Calculated properties

When nitrogen-site oxygen in beta-N4Si3 is calculated with HSE06 (remark: the host may rearrange around O_N(-3); some electrons of O_N(-3) may be the host's own), the net magnetic moment of the defect with charge -3 is 0 μB.